First-principles data

At the r2SCAN level, Bi3In3Zr10 in P-62m shows a cell volume (Z = 1) of 373.4 Å³.

According to r2SCAN, Mn3NRh antiperovskite has a volume of the conventional unit cell of 60.55 Å³ and a number of atoms in the cell of 5.